Simulation summary

At the PBEsol+DMFT level, CoPt2 (space group I4/mmm) shows a Sommerfeld constant of 51.42 mJ/(mol K²).

At the PBEsol+DMFT level, Ti3Zn2In (space group Cmmm) shows a Sommerfeld constant of 24.336 mJ/(mol K²).

According to PBEsol+DMFT, RhCo7 (space group P-6m2) has a Sommerfeld constant of 105.52 mJ/(mol K²).

At the PBEsol+DMFT level, Y2Ni4AlSi3 (space group P-4m2) shows a Sommerfeld constant of 14.67 mJ/(mol K²).

According to PBEsol+DMFT, MnNiP4 (space group P2/m) has a Sommerfeld constant of 4.128 mJ/(mol K²).

According to PBEsol+DMFT, VGaFe2 (space group P4/mmm) has a Sommerfeld constant of 2.680 mJ/(mol K²).

According to PBEsol+DMFT, Ru2Hf2C3 (space group C2/m) (uniaxial [001] strain of +0.75%) has a Sommerfeld constant of 9.597 mJ/(mol K²).

At the PBEsol+DMFT level, Hf3TaFe4 (space group P4/mmm) shows a Sommerfeld constant of 23.128 mJ/(mol K²).